First-principles data

When PdRb₂Se₂ [Immm, no. 71] (300 K) is calculated with r2SCAN+rVV10, the 50% quantile of the κL-weighted phonon frequency distribution for a 100 nm grain size is 50 cm⁻¹ and the 90% quantile of the κL-weighted phonon frequency distribution for a 100 nm grain size is 96 cm⁻¹.
We ran PBEsol on HSE06 bands + spin-orbit coupling on holes in In7AlP8 [F-43m] and found that its drift mobility μd at T = 300 K is 150 cm2/V·s, its weighted carrier mobility at 300 K is 160 cm2/V·s, its diffusion coefficient D at 300 K is 3.9 cm²/s, its momentum relaxation time at 300 K is 54 fs, its acoustic-phonon resistivity share ρac/ρ to the nearest 5% is 20 and its m*_cond(300 K) is 0.63 m_e.
When Au₆Pd₂Mn₃ [C2/m, no. 12] is calculated with r2SCAN, the saturation magnetic polarisation Js is 0.82 T and the degree of spin polarisation at the Fermi energy is 2 %.
We ran HSE06 + spin-orbit coupling on Zn0.3125Cd0.6875Se/Cd0.75Mg0.25S on InP(001) and found that its conduction band offset of Cd₀.₇₅Mg₀.₂₅S with respect to Zn₀.₃₁₂₅Cd₀.₆₈₇₅Se is 0.231 eV, its valence band offset of Zn₀.₃₁₂₅Cd₀.₆₈₇₅Se with respect to Cd₀.₇₅Mg₀.₂₅S is 0.749 eV, its calculated Eg(Zn₀.₃₁₂₅Cd₀.₆₈₇₅Se) is 1.56 eV and its calculated Eg(Cd₀.₇₅Mg₀.₂₅S) is 2.54 eV.
We ran r2SCAN on PdRh₄Ni [P4/mmm, no. 123] and found that its Curie transition temperature is 365 K, its mean-field critical temperature is 609 K, its Curie–Weiss θ is 504 K and its magnon energy bandwidth is 681 meV.
When cubic potassium magnesium fluoride (110) grown on hexagonal calcium monophosphide (10-10) is calculated with r2SCAN+rVV10, the work of separation is 1.82 J m-2, the shortest distance across the interface is 2.29 Å and the interface dipole Δ is 0.464 eV.
We ran r2SCAN on Tl₂Ba [P6₃/mmc, no. 194] and found that its room-temperature resistivity is 39 μΩ-cm.
When Cu₃AsSe₄ [I-42m, no. 121] (under uniaxial strain of +1.6% in the [001] direction) is calculated with HISS (remark: doubtful), the calculated VBM–CBM gap is 0.9 eV. Experimentally, unstrained Cu3AsSe4 (I-42m) has a band gap of 0.88 eV (298 K).
We ran r2SCAN on Sc₂GeTe [P6₃/mmc, no. 194] and found that its calculated E_gap with SO coupling is 0.00 eV.
We ran LDA on HfTeSe₄ [P2/m, no. 10] and found that its calculated VBM–CBM gap is 0.7 eV.
When Bi₂PbO₆ [P-31m, no. 162] is calculated with HLE17, the conduction-band effective mass is 0.43 m_e.
When tetragonal BaCu₂O₂(001) on a cubic cadmium sulfide (100) substrate is calculated with r2SCAN+rVV10 with HSE06 band edges, the valence band offset of BaCu₂O₂ with respect to CdS is 0.356 eV and the conduction band offset of BaCu₂O₂ with respect to CdS is 0.830 eV.